DFT results

r²SCAN run on orthorhombic W2NiB2 (Immm), (001) slab, terminated by NiB2 over W finished: work function = 5.21 eV